First-principles data

DFT (r2SCAN) predicts that Rh8Co(1 1 0) surface (I4/mmm, no. 139) (11.3 Å film) (remark: not the ground state) has a nearest-neighbor distance averaged over all atoms of 2.604 Å, a separation of the film's two opposite outermost atomic planes of 9.310 Å and a separation of the closest pair of atoms of 2.576 Å.
DFT (r2SCAN) gives NbNi(1 0 1) surface (P4/mmm, no. 123) (13.2 Å film) a nearest-neighbor distance averaged over all atoms of 2.635 Å, a separation of the film's two opposite outermost atomic planes of 10.93 Å and a separation of the closest pair of atoms of 2.610 Å.
hybrid DFT (HSE06) predicts that YTaO4 (Pnc2, no. 30) (on the lattice of ScTaO4) has a nearest-neighbor distance averaged over all atoms of 1.924 Å and a ⟨d⟩ from the Y site to its 6 NNs of 2.200 Å.
DFT (r2SCAN) gives MgHfIr2(1 1 0) surface (P4/mmm, no. 123) (6.8 Å film) a nearest-neighbor distance averaged over all atoms of 2.702 Å, a separation of the film's two opposite outermost atomic planes of 4.930 Å and a separation of the closest pair of atoms of 2.649 Å.
DFT-PBEsol gives Ir7Pd2 (P-31m) (on the lattice of Ir7Ni2) a nearest-neighbor distance averaged over all atoms of 2.637 Å and a ⟨d⟩ from the Pd site to its 12 NNs of 2.672 Å.
DFT (r2SCAN) predicts that Cd2HgZn3S6 (P3m1, no. 156) (+2% biaxial strain in the (10-10) plane, other dimensions held) has a nearest-neighbor distance averaged over all atoms of 2.427 Å, a min. Zn–1NN distance of 2.350 Å and a d_max from Zn to its first coordination shell of 2.436 Å.
DFT (r2SCAN) gives AgCu2AuSn2 (I4mm, no. 107) (+1.8% shear strain between [110] and [001]) a nearest-neighbor distance averaged over all atoms of 2.694 Å and a min. Ag–1NN distance of 2.650 Å.
r²SCAN+rVV10 predicts that Sn2ZrS4Te2 (P-3m1, no. 164) (-2.25% uniaxial strain along [11-20], other dimensions held) has a nearest-neighbor distance averaged over all atoms of 2.655 Å, a min. S–1NN distance of 2.581 Å and a d_max from S to its first coordination shell of 2.619 Å.
hybrid DFT (HSE06) predicts that YAgS2(0 0 1) surface (P-42_1m, no. 113) (12.2 Å film) has a nearest-neighbor distance averaged over all atoms of 2.610 Å, a separation of the film's two opposite outermost atomic planes of 10.44 Å and a separation of the closest pair of atoms of 2.569 Å.
DFT (r2SCAN) gives La5RuTe4(0 0 1) surface (I4/m, no. 87) (12.8 Å film) a nearest-neighbor distance averaged over all atoms of 2.964 Å, a separation of the film's two opposite outermost atomic planes of 9.962 Å and a separation of the closest pair of atoms of 2.393 Å.
hybrid DFT (HSE06) gives ordered Cd0.5Zn0.5S(1 0 0) surface (P-4m2, no. 115) (13.8 Å film) a nearest-neighbor distance averaged over all atoms of 2.397 Å, a separation of the film's two opposite outermost atomic planes of 12.48 Å and a separation of the closest pair of atoms of 2.287 Å.
rev-vdW-DF2 gives KMnAs (P4/nmm, no. 129) (on the lattice of BaMnAs) a nearest-neighbor distance averaged over all atoms of 2.703 Å and a ⟨d⟩ from the K site to its 12 NNs of 3.650 Å.
hybrid DFT (HSE06) gives BaSiTe3(0 1 0) surface (P-1, no. 2) (7.7 Å film) a nearest-neighbor distance averaged over all atoms of 2.678 Å, a separation of the film's two opposite outermost atomic planes of 6.836 Å and a separation of the closest pair of atoms of 2.418 Å.
DFT (r2SCAN) gives Hg2ZnO3(1 0 0) surface (Cmc2_1, no. 36) (5.3 Å film) a nearest-neighbor distance averaged over all atoms of 1.961 Å, a separation of the film's two opposite outermost atomic planes of 3.229 Å and a separation of the closest pair of atoms of 1.863 Å.
DFT (r2SCAN) gives LiYbAg2Sb2 (P-3m1, no. 164) (+3% biaxial strain in the (0001) plane, other dimensions held) a nearest-neighbor distance averaged over all atoms of 2.928 Å, a min. Li–1NN distance of 2.941 Å and a d_max from Li to its first coordination shell of 2.941 Å.
DFT (r2SCAN) predicts that TiAuAg (I4mm) (on the lattice of ScAuAg) has a nearest-neighbor distance averaged over all atoms of 2.878 Å and a ⟨d⟩ from the Ti site to its 10 NNs of 2.907 Å.